crystal, space group, theory, remark, result
RhPtCuAl6, "P4mm, No. 99", r²SCAN, -, cell volume (9 atoms) 150.6 Å³
Mg3Y4Ga, "P4/mmm, No. 123", PET-OMAD-S (machine-learned potential), -, cell volume 202.1 Å³; number of formula units Z 1
CePt3B, P4mm, r²SCAN, -, cell volume 82.10 Å³; number of atoms in the cell 5; volume per atom 16.42 Å³
half-Heusler titanium cobalt antimonide, "F-43m, No. 216", r²SCAN, -, cell volume (Z = 4) 200.5 Å³
Pd4Pt5Zn4, "I4/m, No. 87", r²SCAN, -, cell volume 378.3 Å³; number of atoms in the cell 26; volume per atom 14.55 Å³
ThCr2Si2-type BaPd2As2, -, LAK, -, cell volume (10 atoms) 223.7 Å³
hafnium titanate (HfTiO4), "P2/c, No. 13", r²SCAN, -, cell volume (12 atoms) 132.8 Å³
RbNaTaCl6, "P-31c, No. 163", r2SCAN+rVV10, -, cell volume 551.9 Å³; number of formula units Z 2
Th2PaS3, "P-3m1, No. 164", r²SCAN, -, cell volume 135.4 Å³; number of formula units Z 1
Ga3Al5As4Bi4, "R3m, No. 160", PET-OMAD-S (machine-learned potential), -, "cell volume (hexagonal axes, 48 atoms) 1301 Å³"
Zn3HgSe2STe, "Pm, No. 6", Stillinger-Weber (force field), -, cell volume 197.5 Å³; number of formula units Z 1
MgHfZnCd, "Pmmm, No. 47", PET-OMat-S (machine-learned potential), -, cell volume (4 atoms) 78.39 Å³
Mn3Se2, "P4mm, No. 99", WC, doubtful, cell volume 79.82 Å³; number of formula units Z 1
HfTa3Si2, "Fmm2, No. 42", r²SCAN, -, cell volume (Z = 4) 396.2 Å³
Mn2VCo4Ga, Amm2, GGA-PBEsol, doubtful: it relaxed to a cell whose proportions differ from the given one's by over 8%, cell volume 362.2 Å³; number of formula units Z 4
BaPr2Sc2O7, "I4/mmm, No. 139", MACE-MPA-0 (machine-learned potential), -, cell volume (Z = 2) 351.5 Å³
Sr3(BO3)As, P63/mmc, r²SCAN, -, cell volume 313.9 Å³; number of formula units Z 2
K3Mn2SbO6, "C2/m, No. 12", PBE+U, -, cell volume (Z = 2) 344.4 Å³
HfPtSi, F-43m, MS2, -, cell volume (12 atoms) 220.8 Å³
orthorhombic yttrium manganite, -, r2SCAN+U, -, cell volume 227.6 Å³; number of atoms in the cell 20; volume per atom 11.38 Å³
iridium (Ir), -, SevenNet-l3i5 (machine-learned potential), -, cell volume 58.23 Å³; number of atoms in the cell 4
Ni6GeSi2, "P-62m, No. 189", SevenNet-0 (machine-learned potential), -, cell volume (9 atoms) 103.5 Å³; volume per atom 11.50 Å³
LuCuO2, "P63/mmc, No. 194", MACE-MPA-0 (machine-learned potential), -, cell volume 117.3 Å³; number of atoms in the cell 8
CaYPdAu, F-43m, r²SCAN, -, cell volume 353.9 Å³; number of atoms in the cell 16